Simulation summary

PBE run on MnCo3 (No. 187) (remark: doubtful) finished: magnetic moment = 2.60 μB per formula unit
PBEsol run on ThPb (Fm-3m) finished: magnetic moment = 0.00 μB per formula unit
AM05 run on barium manganite (No. 186) (remark: in its own antiferromagnetic order) finished: magnetic moment = 0.00 μB per formula unit
r2SCAN+rVV10 run on MnThSe3 (No. 63) finished: magnetic moment = 0.00 μB per formula unit
r²SCAN run on Na2BiFeO4 (P2/m) finished: magnetic moment = 0.00 μB per formula unit
r2SCAN+U run on TlCrO2 (R-3m) finished: magnetic moment = 2.93 μB per formula unit
r2SCAN+U run on NbVF6 (No. 194) finished: magnetic moment = 0.00 μB per formula unit
PBE+U run on RuBiFe2O6 (R3) (remark: not the ground state) finished: magnetic moment = 9.0 μB per formula unit
r²SCAN run on Mn2Ni9Bi (No. 123) finished: magnetic moment = 12.14 μB per formula unit
WC run on Hf2NbTiO8 (No. 25) (remark: another spin order may be lower) finished: magnetic moment = 0.87 μB per formula unit
r²SCAN run on MgMo3S4 (No. 2) finished: magnetic moment = 0.00 μB per formula unit
r²SCAN run on Na7Sr8Mn8CuH48 (Imm2) (remark: the magnetic order is undecided) finished: magnetic moment = 8.00 μB per formula unit
PBEsol+SOC run on BaIrSnO6 (P312) (remark: not the ground state) finished: magnetic moment = 1.93 μB per formula unit
PBE run on VTiSi (No. 216) (remark: another spin order may be lower) finished: magnetic moment = 3.46 μB per formula unit
r²SCAN run on CuSe (R-3m) finished: magnetic moment = 0.00 μB per formula unit
AM05 run on Co7Al (Fm-3m) finished: magnetic moment = 10.58 μB per formula unit
r²SCAN run on FePtCo2Pd8 (No. 6) (remark: another spin order may be lower) finished: magnetic moment = 10.21 μB per formula unit
r²SCAN run on K2Yb2Sb2F (No. 139) finished: magnetic moment = 0.00 μB per formula unit
PBEsol run on Fe3In (No. 194) (remark: another spin order may be lower) finished: magnetic moment = 6.67 μB per formula unit
PBEsol run on Ir5Co (No. 123) finished: magnetic moment = 0.00 μB per formula unit
HSE06 run on Hf2ZrGeO8 (No. 121) finished: magnetic moment = 0.00 μB per formula unit
r²SCAN run on Mn2Pd4SnSb (No. 166) finished: magnetic moment = 8.81 μB per formula unit
r2SCAN+rVV10 run on CsAgCd2I6 (No. 4) finished: magnetic moment = 0.00 μB per formula unit
r²SCAN run on Mg2Zn (No. 70) finished: magnetic moment = 0.00 μB per formula unit
r2SCAN+rVV10 run on gamma′-Fe3PdN finished: magnetic moment = 8.74 μB per formula unit
PBE run on Zr9CoNi6Tl14 (No. 225) (remark: another spin order may be lower) finished: magnetic moment = 1.44 μB per formula unit
r2SCAN+U run on CuNbO3 (No. 161) finished: magnetic moment = 0.00 μB per formula unit
WC run on corundum-type V2O3 (R-3c) (remark: other calculations of this phase find no net moment) finished: magnetic moment = 2.50 μB per formula unit
r²SCAN run on indium(I) iodide (No. 225) finished: magnetic moment = 0.00 μB per formula unit
r2SCAN+D4 run on Bi3Ga2Te3Br9 (No. 8) finished: magnetic moment = 0.00 μB per formula unit
r2SCAN+rVV10 run on K3Cu3P2 (No. 166) finished: magnetic moment = 0.00 μB per formula unit
rev-vdW-DF2 run on Zr2AgH2 (No. 139) finished: magnetic moment = 0.00 μB per formula unit